Simulation summary

Task: estimate the SevenNet-0 (machine-learned potential) result for In7N2P3As2 in Cm, monoclinic.
Answer: unit cell volume (28 atoms) 662.9 Å³ and volume per atom 23.68 Å³

Q: What does PBE+D3 give for hexagonal Na3Sb in P63/mmc?
A: The unit cell volume is 222.7 Å³, the number of atoms in the cell is 8 and the volume per atom is 27.84 Å³.

Task: estimate the r2SCAN+rVV10 result for WOF3 in P42/mnm, tetragonal.
Answer: unit cell volume (20 atoms) 251.8 Å³

Q: What does hybrid DFT (HSE06) give for HfWO5 in P4/nmm?
A: The unit cell volume (14 atoms) is 208.0 Å³.

Task: estimate the hybrid DFT (HSE06) result for Mg2Nb2Zr in I4/mmm, tetragonal.
Answer: unit cell volume (Z = 2) 201.8 Å³

Q: What does r2SCAN+D3(BJ)-ATM give for Ca2NbN3 in C2/c, monoclinic?
A: The unit cell volume (24 atoms) is 365.7 Å³ and the volume per atom is 15.24 Å³.

Task: estimate the r2SCAN+D3(BJ) result for InClBr2 in P1, triclinic.
Answer: unit cell volume 239.8 Å³ and number of formula units Z 2

Task: estimate the DFT (PBEsol) result for In2CH2 in P-3m1, trigonal.
Answer: unit cell volume 83.24 Å³ and number of atoms in the cell 5

Q: What does MS-PBEl give for InGdPtGe2 in I-4m2?
A: The unit cell volume is 199.9 Å³, the number of atoms in the cell is 10 and the volume per atom is 19.99 Å³.

Q: What does HSE12 give for U2SbN2 in P-3m1?
A: The unit cell volume is 95.15 Å³ and the number of atoms in the cell is 5.

Task: estimate the DFT-LDA result for PbTe in P63/mmc, hexagonal.
Answer: unit cell volume 161.4 Å³, number of formula units Z 2 and volume per atom 40.36 Å³

Task: estimate the DFT (r2SCAN) result for LaI5 in I4122.
Answer: unit cell volume (48 atoms) 2524 Å³

Q: What does DFT (PBEsol) give for NaGaTe2 in I-42d, tetragonal?
A: The unit cell volume (16 atoms) is 528.7 Å³.

Task: estimate the DFT (r2SCAN) result for Y4Al2O in I4/mmm, tetragonal.
Answer: unit cell volume 337.5 Å³, number of formula units Z 2 and volume per atom 24.11 Å³

Task: estimate the optB88-vdW result for LaRu4P12 in Im-3, cubic.
Answer: unit cell volume (34 atoms) 539.9 Å³

Q: What does PET-OMAD-S+D3(BJ) (machine-learned potential) give for KAsF6 in R-3?
A: The unit cell volume (hexagonal axes, 24 atoms) is 371.6 Å³.